When BrClO₂Rb₆ (space group Cmmm) is calculated with HSE06, the cell volume V is 652.0 Å³, the number of formula units Z is 2 and the volume per atom is 32.60 Å³.

When Cu₄KS₄ (space group I4/mmm) is calculated with r²SCAN, the unit cell volume is 334.6 Å³, the number of formula units Z is 2 and the volume per atom is 18.59 Å³.